Calculated properties

compound & space group & theory & result \\
\hline
cubic Ca2Sn & Fm-3m & DFT (LDA) & conventional cell volume (12 atoms) 405.6 Å³ \\
Fe$_2$TeO$_6$ & Pbcn & r2SCAN+U & conventional cell volume 382.7 Å³; number of formula units Z 4 \\
rubidium tin bromide (RbSn$_2$Br$_5$) & I4/mcm & r2SCAN+rVV10 & conventional cell volume (Z = 4) 1020 Å³ \\
CsCl-type LiAg & Pm$\bar{3}$m & PET-OMat-S (machine-learned potential) & conventional cell volume 32.20 Å³; number of formula units Z 1; volume per atom 16.10 Å³ \\
platinum oxide (PtO$_2$) & Pa$\bar{3}$ & r2SCAN+rVV10 & conventional cell volume 118.1 Å³; number of formula units Z 4 \\
barium europium oxide (Ba$_3$EuO$_4$) & Pm$\bar{3}$m & MACE-MPA-0 (machine-learned potential) & conventional cell volume (Z = 1) 166.2 Å³; volume per atom 20.77 Å³ \\
intermetallic ZrIr & Pm$\bar{3}$m & MACE-MPA-0 (a learned potential that was trained on PBE), at its own relaxed structure and not DFT's & conventional cell volume (Z = 1) 36.60 Å³; volume per atom 18.30 Å³ \\
ordered Mg$_{0.75}$Zn$_{0.25}$O & Pmmm & PET-OMAD-S+D3(BJ) (machine-learned potential) & conventional cell volume (8 atoms) 73.92 Å³ \\
magnesium hafnium carbide (MgHf$_2$C) & R3m & DFT-HSE06 & conventional cell volume (hexagonal axes, 12 atoms) 219.9 Å³ \\
lithium manganese aluminum oxide (Li$_2$MnAlO$_4$) & Pmn2$_1$ & DFT-PBEsol & conventional cell volume 163.4 Å³; number of formula units Z 2; volume per atom 10.21 Å³ \\
K$_2$BrClF$_2$ & Cm & r2SCAN+rVV10 & conventional cell volume (Z = 4) 673.9 Å³ \\
SrCuSF & P4/nmm & PET-MAD-S 1.6+D3(BJ) (machine-learned potential) & conventional cell volume (8 atoms) 131.7 Å³ \\